Simulation summary

[r2SCAN] Ba2H3I (space group P-3m1), (10-11) surface, ending in half a plane of H over H and Ba2I: surface energy σ = 0.3 J/m2
[r2SCAN] In2NAs (space group R3m), on the lattice of In2NSb: mean nearest-neighbour (NN) spacing = 2.377 Å, ⟨d⟩ from the As site to its 4 NNs = 2.698 Å